- La₄Gd₂Pb₂C (space group I4/mmm, no. 139): PBEsol unit cell volume (Z = 2) 495.2 Å³
- Rb₃Ag₂MnCl₉ (space group P3̄m1, no. 164): r²SCAN+U+rVV10 unit cell volume (Z = 1) 383.6 Å³
- La2PdPtIn2Ga4 (space group C222): MS-PBEl unit cell volume (Z = 2) 417.1 Å³, volume per atom 20.86 Å³
- C₂₀H₁₇N₃O₃ (space group P1, no. 1): rVV10 unit cell volume 409.8 Å³, number of formula units Z 1
- BaPSe₃ (space group P2₁/c, no. 14): PBEsol volume of the unit cell (Z = 4) 556.1 Å³, volume per atom 27.80 Å³
- SnSiO₄ (space group P2, no. 3): rigid-ion Morse (force field) cell volume V 288.7 Å³, number of atoms in the cell 18
- CsRb3Na2Li2Te4 (space group Fmm2): r2SCAN unit cell volume 1732 Å³, number of formula units Z 4
- LaPd₄Cu (space group Cmmm, no. 65): r2SCAN volume of the conventional unit cell 213.4 Å³, number of atoms in the cell 12, volume per atom 17.78 Å³